Calculations on a randomly substituted solid solution of SiₓCr₁₋ₓSe₂ (x = 0.875) (space group P2₁/c, monoclinic) with r2SCAN+rVV10 yield a V/N of 27.0 A^3/atom. With r2SCAN with HSE06 band edges, we obtain for Dy on Sn's site in AlSnSbO6 (space group P-31c) (in the growth that favours it most) (remark: further charges may be stable) a formation energy (E_F = E_g/2) of 1.39 eV. With r2SCAN, we obtain for Ba₂Zr₆O₁₃ (001) (space group C2/m, monoclinic) (terminated by Zr over O and O) an E_surf of 1.48 J/m². Calculations on AgNpO₄ (space group P2₁/c, monoclinic) with r2SCAN yield a mass per unit volume of 8.19 g/cm3, a formation energy with respect to competing phases of 40 meV per atom and a cohesive energy E_c of 5.10 eV per atom. With r2SCAN, we obtain for Ta₃WMo (space group C2/m, monoclinic) an average QTAIM charge of Ta of 0.46 e, an average QTAIM charge of W of -0.82 e and an average QTAIM charge of Mo of -0.56 e. Calculations on NaV(NH₃)O₃ (space group P6₃, hexagonal) with r2SCAN with spin–orbit coupling yield a r2SCAN E_g w/ SOC of 4.10 eV. Calculations on Ag₇ScF₁₂ (space group R-3, rhombohedral) with r2SCAN yield a formation enthalpy of -1.81 eV per atom. Calculations on n-type carriers in anti-CdCl2-type caesium oxide with HSE06 with spin–orbit coupling yield a Seebeck coefficient S at T = 900 K and doping concentration 1e+18 cm⁻³ of -514 μV K⁻¹, a Seebeck coefficient S at T = 900 K and doping concentration 1e+19 cm⁻³ of -318 μV K⁻¹ and a Seebeck coefficient S at T = 900 K and doping concentration 1e+20 cm⁻³ of -140 μV K⁻¹. Calculations on C16H8F6 (space group C2/c) with r2SCAN+rVV10 yield a m_e* (DOS) of 3.1 m_0, an effective density of states for electrons at T = 300 K of 1.4e+20 cm⁻³, a splitting between the lowest and second-lowest conduction bands of 0.06 eV, a hole effective mass m_p* of 14 m_0, a m_h* (DOS) of 11 m_0 and a 300 K effective density of valence-band states N_V of 8.6e+20 cm⁻³. With r2SCAN+rVV10, we obtain for Ca₃HgCl₈ (space group R-3m, rhombohedral) an electron effective mass m* of 0.56 m_0. With r2SCAN, we obtain for Ag₂CdSiS₄ (space group I-42m, tetragonal) a m_e* in the ab plane of 0.21 m_0 and a conduction-band effective mass along c of 0.27 m_0. With HSE06 with spin–orbit coupling, we obtain for n-type carriers in UO₂(SeO₃) (uranyl selenite) (space group P2₁/m, monoclinic) (remark: The electrons are so heavy that they may hop rather than move in bands, which the calculation assumes) a Seebeck coefficient S at T = 600 K and doping concentration 1e+18 cm⁻³ of -838 μV K⁻¹, a Seebeck coefficient S at T = 600 K and doping concentration 1e+19 cm⁻³ of -640 μV K⁻¹, a Seebeck coefficient S at T = 600 K and doping concentration 1e+20 cm⁻³ of -441 μV K⁻¹ and a Seebeck coefficient S at T = 600 K and doping concentration 1e+21 cm⁻³ of -242 μV K⁻¹. With r2SCAN+rVV10, we obtain for LiScPo₂ (space group P-3m1, trigonal) a formation enthalpy of -1.11 eV per atom. Calculations on TiZrGe2As2 (space group P4mm) with MACE-MPA-0 (machine-learned potential) (remark: without LO-TO splitting) yield a highest phonon wavenumber at q = 0 (without LO–TO splitting) of 270 cm⁻¹. With r2SCAN, we obtain for Ga₇AlAs₈ (space group F-43m, cubic) a V/N of 22.8 A^3/atom. With r2SCAN, we obtain for Ba₃CuTi₂O₈ (space group C2/m, monoclinic) a distance to the convex hull of 76 meV per atom, a cohesive energy E_c of 5.90 eV per atom and a mass per unit volume of 5.36 g/cm3. Calculations on ZrZnSi (space group P-6m2, hexagonal) with r2SCAN yield a reflectivity at 450 nm of 49 %, a reflectivity at 550 nm of 49 %, a reflectivity at 633 nm of 50 % and a reflectivity at 650 nm of 50 %. Calculations on Mg₂Sn₃O₈ (21-30) (space group P6₃mc, hexagonal) (terminated by O over half a plane of O and Sn₂O₂, from the bulk band edges) with r2SCAN yield a surface ionization potential of 6.91 eV. With r2SCAN, we obtain for Nb₅S₄ (space group I4/m, tetragonal) a B_0 of 143 GPa. With r2SCAN, we obtain for ThTc₂Si₂ (space group I4/mmm, tetragonal) a plasma frequency of 4.40 eV, a Fermi-surface rms average of v_F of 3.83 ×10⁵ m/s, a ρ_0λ product of 10.7 ×10⁻¹⁶ Ω m², a lowest free-carrier plasma energy of 4.01 eV, a highest plasma frequency ω_p in any direction of 5.10 eV and a figure of merit ρλ along the optimal transport axis of 7.90 ×10⁻¹⁶ Ω m². Calculations on Na₂MgSnSSe₃ (space group Cm, monoclinic) with PET-OMAD-S (machine-learned potential) yield a formation enthalpy of -0.86 eV per atom. With rev-vdW-DF2, we obtain for Nb₅Te₂ (space group I4/mmm, tetragonal) a V/N of 21.0 A^3/atom. Calculations on SrEr₂Se₄ (space group Pnma, orthorhombic) with r2SCAN+rVV10 yield an average QTAIM charge of Sr of 1.53 e, an average QTAIM charge of Er of 1.91 e and an average QTAIM charge of Se of -1.34 e. Calculations on AcAl2 (space group P6/mmm) with r2SCAN yield a real part of the dielectric function at 633 nm of 8.9 and an imaginary part of the dielectric function at 633 nm of 15.